Simulation summary

- YRe4B4 (space group P42/nmc): r2SCAN states at Fermi level with spin-orbit coupling 0.61 per eV per atom
- Ir3Co3Cr2 (space group Pm): r2SCAN states at Fermi level with spin-orbit coupling 0.61 per eV per atom, cohesive energy with spin-orbit coupling 5.10 eV/atom
- Sn7Mn2Y3 (space group Cmmm): r2SCAN states at Fermi level with spin-orbit coupling 0.55 per eV per atom
- HfAgGa2 (space group P4/mmm): r2SCAN states at Fermi level with spin-orbit coupling 0.30 per eV per atom
- Sn3LaSe6 (space group P21/m): r2SCAN+rVV10 states at Fermi level with spin-orbit coupling 0.28 per eV per atom
- Bi2La4N2Se (space group C2/m): r2SCAN+rVV10 states at Fermi level with spin-orbit coupling 0.24 per eV per atom
- In3ZnIr2Ca2 (space group Cm): r2SCAN states at Fermi level with spin-orbit coupling 0.47 per eV per atom
- CuSbS (space group Pmn21): r2SCAN states at Fermi level with spin-orbit coupling 0.35 per eV per atom
- BiY5S4 (space group C2/m): r2SCAN states at Fermi level with spin-orbit coupling 0.45 per eV per atom
- Pd2Ir2La3Ge4 (space group Immm): r2SCAN states at Fermi level with spin-orbit coupling 0.57 per eV per atom
- Ni12MnSb3 (space group P4/mmm): r2SCAN states at Fermi level with spin-orbit coupling 0.62 per eV per atom
- RhPt5Cu2 (space group Pbam): r2SCAN states at Fermi level with spin-orbit coupling 0.75 per eV per atom, cohesive energy with spin-orbit coupling 4.95 eV/atom
- Au3La2 (space group I4/mmm): r2SCAN states at Fermi level with spin-orbit coupling 0.59 per eV per atom
- TeSeBr (space group Cmcm): r2SCAN+rVV10 states at Fermi level with spin-orbit coupling 0.25 per eV per atom
- Bi2Rh4La3Sb2 (space group P-3m1): r2SCAN states at Fermi level with spin-orbit coupling 0.52 per eV per atom
- AgGa2Sn2 (space group P4/mbm): r2SCAN states at Fermi level with spin-orbit coupling 0.41 per eV per atom
- Au3AgCu (space group C2/m): r2SCAN states at Fermi level with spin-orbit coupling 0.29 per eV per atom
- Ag6IrCl12 (space group R-3): r2SCAN+rVV10 states at Fermi level with spin-orbit coupling 0.50 per eV per atom
- Ba2PtSbN (space group P4/mmm): r2SCAN+rVV10 states at Fermi level with spin-orbit coupling 0.26 per eV per atom
- TiPdSn (space group P63/mmc): r2SCAN states at Fermi level with spin-orbit coupling 0.56 per eV per atom
- AuSmAs2 (space group Pnma): r2SCAN states at Fermi level with spin-orbit coupling 0.11 per eV per atom
- AuTl3O6 (space group P-1): r2SCAN states at Fermi level with spin-orbit coupling 0.02 per eV per atom
- Pt4PdBa2Ge3 (space group P-4m2): r2SCAN states at Fermi level with spin-orbit coupling 0.51 per eV per atom
- ZnSrSbF (space group P4/nmm): r2SCAN states at Fermi level with spin-orbit coupling 0.01 per eV per atom